{"formula": "Cu1 S3 Sn1 Y1", "sg": "#40", "xc": "r2SCAN", "elastic constant C44 [GPa]": 28.2, "elastic constant C55 [GPa]": 28.4, "elastic constant C66 [GPa]": 10.0}
{"formula": "ordered Sr0.5Ca0.5SnTe2", "sg": "#10", "xc": "r2SCAN + spin-orbit coupling", "intrinsic carrier concentration at 600 K [per cm³]": 1.8e+14, "intrinsic carrier concentration at 900 K [per cm³]": 2.1e+16}
{"formula": "Au1 Ga2 La1 Ni1", "sg": "#129", "xc": "r2SCAN", "free-carrier plasma energy without interband screening [eV]": 4.36, "minimum unscreened plasma energy over polarizations [eV]": 2.90, "ħω of the lowest plasmon [eV]": 12.49, "localized surface plasmon resonance quality factor −ε1/ε2 at 633 nm": 0.43, "absorptance averaged over the solar spectrum in the opaque limit [%]": 37, "visible transmittance T_vis at a film thickness of 10 nm [%]": 32}
{"formula": "Ba2CmTaO6", "sg": "#148", "xc": "r2SCAN", "nearest-neighbour Ta–O distance [Å]": 2.00, "shortest Cm–O bond length [Å]": 2.32, "nearest-neighbour Ba–O distance [Å]": 2.75}
{"formula": "Ba1 O4 Ru1", "sg": "#14", "xc": "r2SCAN", "largest site-resolved magnetic moment [μB]": 0.79, "magnetic polarization J [T]": 0.00, "magnetic energy difference ΔE = E_other − EFM (lowest-energy other order) [meV per magnetic atom]": -5}
{"formula": "Br6 K1 Mg1 U1", "sg": "#163", "xc": "r2SCAN+U shifted to the HSE06 gap", "refractive index in the long-wavelength limit": 1.76, "electronic dielectric constant": 3.11, "refractive index at 589 nm": 1.81, "long-wavelength Δn": 0.034, "Δn at 589 nm": 0.043, "constringence": 18}
{"formula": "C3H6N8", "sg": "#2", "case": "at a pressure of 4 GPa", "xc": "rVV10", "calculated E_gap [eV]": 3.67}
{"formula": "Sb4O5Br2", "sg": "P21/c", "case": "electrons", "xc": "r2SCAN + spin-orbit coupling", "maximum power factor divided by relaxation time at 300 K [×10¹⁰ W/(m K² s)]": 5.0, "maximum power factor divided by relaxation time at 900 K [×10¹⁰ W/(m K² s)]": 29}
{"formula": "Sc3Si5", "sg": "P-62m", "xc": "r2SCAN with the coupling to phonons", "Sommerfeld constant from r2SCAN with any spin-orbit coupling correction included [mJ/(mol K²)]": 12.19}
{"formula": "Ag1 O1 Te1 Y1", "sg": "#129", "xc": "r2SCAN", "average net Bader charge per Ag atom [e]": 0.17, "average net Bader charge per Y atom [e]": 2.14, "average net Bader charge per O atom [e]": -1.44, "average net Bader charge per Te atom [e]": -0.87}
{"formula": "Ge3 Na2 P3", "sg": "#12", "case": "H in an interstitial position (H_{i})", "xc": "r2SCAN with HSE06 band edges", "E(−/+) - E_VBM [eV]": 1.35, "E_CBM - E(−/+) [eV]": 0.37}
{"formula": "ReB2-type ruthenium diboride", "sg": "#194", "xc": "r2SCAN", "unscreened plasma frequency [eV]": 3.70, "root mean square (RMS) electron velocity on the Fermi surface [×10⁵ m/s]": 3.45, "ρ0λ product [×10⁻¹⁶ Ω m²]": 15.8, "minimum plasma frequency [eV]": 2.17, "largest principal value of ωp [eV]": 5.62, "ρλ product along the best axis [×10⁻¹⁶ Ω m²]": 7.64}
{"formula": "rock-salt EuSe", "sg": "Fm-3m", "xc": "LDA", "magnetization M [μ_B/atom]": 3.46, "measured": "saturation moment per atom = 3.35 μB (NaCl type, 0 K, ferromagnetic state in applied field)"}
{"formula": "Ba1 In1 N5 P2", "sg": "#19", "xc": "HSE06", "calculated smallest valence-to-conduction band separation at the same k-point [eV]": 3.77}
{"formula": "C14H18Ag2Br4N2", "sg": "#14", "xc": "r2SCAN+rVV10", "B0 [GPa]": 13}
{"formula": "Cu1 N1 S1 Zr1", "sg": "#166", "xc": "r2SCAN", "elastic constant C11 [GPa]": 231, "elastic constant C12 [GPa]": 130, "elastic constant C13 [GPa]": 93.2, "elastic constant C33 [GPa]": 227, "elastic constant C44 [GPa]": 67.6, "elastic constant C14 [GPa]": -8.3}